Calculated properties

Calculations on monoclinic AlI3 (aluminium iodide) (space group P2_1/c, #14) with revPBE+D3 yield a conventional cell volume (16 atoms) of 626.7 Å³.
Calculations on La3Bi2Ga3O12 (space group P1) with DFT-r2SCAN yield a conventional cell volume of 273.2 Å³ and a number of atoms in the cell of 20.
With DFT-r2SCAN, we obtain for rhombohedral Y8CSe3S3 (space group R-3m, #166) a conventional cell volume (hexagonal axes) of 1047 Å³ and a number of formula units Z of 3.
With DFT-PBEsol, we obtain for monoclinic MgHg3S2Te2 (space group Pm, #6) a conventional cell volume (8 atoms) of 233.0 Å³.
Calculations on monoclinic Ni5Al6O14 (space group P2/m, #10) with DFT-r2SCAN yield a conventional cell volume (Z = 2) of 463.0 Å³.
With DFT (LDA), we obtain for hexagonal TaInSe2 (space group P-6m2, #187) a conventional cell volume (4 atoms) of 88.81 Å³.
Calculations on delafossite CuTaN2 (space group R-3m) with PET-OMat-S (machine-learned potential) yield a conventional cell volume (hexagonal axes) of 151.2 Å³ and a number of atoms in the cell of 12.
Calculations on trigonal SnO2 (stannic oxide) (space group P-3m1, #164) with DFT (LDA) yield a conventional cell volume of 38.96 Å³, a number of atoms in the cell of 3 and a volume per atom of 12.99 Å³.
Calculations on ThPd2Ge2 (space group P4/nmm) with DFT-r2SCAN yield a conventional cell volume of 189.6 Å³ and a number of formula units Z of 2.
With DFT-PBEsol, we obtain for cubic ZnAg6Cl8 (space group Fm-3m, #225) a conventional cell volume of 1269 Å³, a number of formula units Z of 4 and a volume per atom of 21.16 Å³.
With DFT-r2SCAN, we obtain for MnCo2Al4 (space group R-3m) a conventional cell volume (hexagonal axes) of 278.0 Å³, a number of atoms in the cell of 21 and a volume per atom of 13.24 Å³.
With rev-vdW-DF2, we obtain for AuCl (space group Cmcm) a conventional cell volume of 199.7 Å³ and a number of formula units Z of 4.
Calculations on monoclinic C6H6BFO2 (space group P2_1/c, #14) with r²SCAN+D3(BJ) yield a conventional cell volume of 594.7 Å³ and a number of atoms in the cell of 64.
With r²SCAN+rVV10, we obtain for orthorhombic MgCdGa (space group Pnma, #62) a conventional cell volume (Z = 4) of 239.6 Å³.
With r²SCAN+D4, we obtain for triclinic C10H6F6N2O2 (space group P-1, #2) a conventional cell volume of 255.9 Å³ and a number of atoms in the cell of 26.
With MS1, we obtain for rhombohedral KNdSe2 (space group R-3m, #166) (remark: not the ground state) a conventional cell volume (hexagonal axes) of 377.3 Å³ and a number of formula units Z of 3.
Calculations on ZrNbV2Ge2 (space group P4mm) with HSEsol yield a conventional cell volume (6 atoms) of 93.01 Å³.
Calculations on cubic NbRuSi (space group F-43m, #216) with DFT-r2SCAN yield a conventional cell volume (12 atoms) of 204.0 Å³.
With rVV10, we obtain for monoclinic WMoS2Se2 (space group C2/m, #12) a conventional cell volume of 481.9 Å³, a number of formula units Z of 4 and a volume per atom of 20.08 Å³.
Calculations on rhombohedral K2ZnSnF6 (space group R-3, #148) with DFT-r2SCAN yield a conventional cell volume (hexagonal axes, Z = 3) of 479.7 Å³.
With SevenNet-0 (machine-learned potential), we obtain for rhombohedral Ti2GaC (space group R3m, #160) a conventional cell volume (hexagonal axes, Z = 3) of 165.6 Å³.
With DFT-r2SCAN, we obtain for cubic Ru3Pt (space group Pm-3m, #221) a conventional cell volume of 55.62 Å³ and a number of formula units Z of 1.
With DFT-r2SCAN, we obtain for tetragonal Li3BiS4 (space group I-42m, #121) a conventional cell volume (Z = 2) of 359.2 Å³.
With DFT-PBEsol, we obtain for rhombohedral FeNi (space group R-3m, #166) a conventional cell volume (hexagonal axes) of 64.50 Å³, a number of atoms in the cell of 6 and a volume per atom of 10.75 Å³.
Calculations on tetragonal Ba2ScGaO4F2 (space group I4/mmm, #139) with CHGNet 0.3.0 (machine-learned potential) yield a conventional cell volume (20 atoms) of 283.9 Å³.
With DFT-r2SCAN, we obtain for HBO2 (space group Pna21) a conventional cell volume of 110.2 Å³ and a number of formula units Z of 4.
Calculations on orthorhombic TaW2 (space group Fmmm, #69) with DFT-r2SCAN yield a conventional cell volume of 197.6 Å³, a number of atoms in the cell of 12 and a volume per atom of 16.47 Å³.
With DFT (LDA), we obtain for cubic AgZn (space group Fd-3m, #227) a conventional cell volume of 236.1 Å³, a number of atoms in the cell of 16 and a volume per atom of 14.75 Å³.
With DFT-PBEsol, we obtain for tetragonal V3Mn2Pd (space group P4/mmm, #123) a conventional cell volume of 73.71 Å³ and a number of formula units Z of 1.
Calculations on Sc3AlIn2N6 (space group P31m) with PET-OMat-S (machine-learned potential) yield a conventional cell volume of 170.9 Å³, a number of atoms in the cell of 12 and a volume per atom of 14.24 Å³.
Calculations on hexagonal ScZn2Te3Cl (space group P-6m2, #187) with PET-MAD-S 1.6 (machine-learned potential) yield a conventional cell volume (7 atoms) of 169.4 Å³ and a volume per atom of 24.20 Å³.
Calculations on cubic CuAgAuGa (space group F-43m, #216) with DFT-r2SCAN yield a conventional cell volume of 244.8 Å³, a number of atoms in the cell of 16 and a volume per atom of 15.30 Å³.